PBEsol+DMFT run on titanium gold nitride (Ti4AuN3) (P6_3/mmc), chlorine-on-nitrogen substitution (Cl(N)) (site 1 of 2), doped with 16.7% chlorine finished: maximum long-time d-shell magnetic moment in the paramagnetic phase = 0.229 μ_B, maximum equal-time d-shell moment = 1.572 μ_B
PET-OMAD-S+D3(BJ) (machine-learned potential) run on ordered As2Se1.5Te1.5 (Cm), (100) biaxial strain, ε = -3% (remark: without LO-TO splitting) finished: maximum zone-center phonon frequency (no LO-TO splitting) = 234 cm-1